Calculated properties

We ran r2SCAN+rVV10 on PtTeSe/WSSe bilayer and found that its binding energy is 16.26 meV/Å², its spacing is 3.473 Å and its interface dipole is 0.15 eV.
When WSeS/MoTeS bilayer is calculated with r2SCAN+rVV10, the binding energy is 17.7 meV/Å², the spacing is 3.38 Å and the interface dipole is -0.0515 eV.
When SnSe₂/PdS₂ bilayer is calculated with r2SCAN+rVV10, the binding energy is 14.4 meV/Å², the spacing is 3.29 Å and the interface dipole is 0.0397 eV.
When In2Se3-tet/HfS₂ bilayer is calculated with r2SCAN+rVV10, the binding energy is 13.0 meV/Å², the spacing is 3.37 Å and the interface dipole is -0.102 eV.
We ran r2SCAN+rVV10 on MoTeSe/GaS bilayer and found that its binding energy is 14.74 meV/Å², its spacing is 3.518 Å and its interface dipole is 0.064 eV.
We ran r2SCAN+rVV10 on HfSe₂/GaSe bilayer and found that its binding energy is 12.94 meV/Å², its spacing is 3.51 Å and its interface dipole is 0.071 eV.
When Mo₀.₅W₀.₅Se₂/BiITe bilayer is calculated with r2SCAN+rVV10, the binding energy is 14.08 meV/Å² and the spacing is 3.626 Å.
We ran r2SCAN+rVV10 on HfS₂/PdSe₂ bilayer and found that its binding energy is 14.10 meV/Å², its spacing is 3.242 Å and its interface dipole is 0.088 eV.
When MoSeS/PdSe₂ bilayer is calculated with r2SCAN+rVV10, the binding energy is 16.02 meV/Å², the spacing is 3.271 Å and the interface dipole is 0.063 eV.
We ran r2SCAN+rVV10 on CF/SnS bilayer and found that its binding energy is 13.0 meV/Å² and its spacing is 3.15 Å.
We ran r2SCAN+rVV10 on WS₂/SnSb₂Te₄ bilayer and found that its binding energy is 15.9 meV/Å², its spacing is 3.51 Å and its interface dipole is 0.0650 eV.